DFT results

r2SCAN gives scheelite-type SrMoO4 [I41/a] a Frohlich mass (hole) of 3.3 m_e and a Frohlich mass (electron) of 2.7 m_e.
r2SCAN predicts that MgZnSe2 [Pmc21] has a Frohlich mass (hole) of 1.2 m_e and a Frohlich mass (electron) of 0.18 m_e.